Computed values

Formula, Space group, Case, Theory, Lowest optical phonon at the zone centre (negative if imaginary) [cm⁻¹], Mean electronic relative permittivity, Long-wavelength refractive index (mean over directions)
monoclinic Ba₄PI₄Br, "C2/m, no. 12", "+1.6% biaxial strain in (100), no Poisson relaxation", PBEsol, 16.65, 4.173, 2.043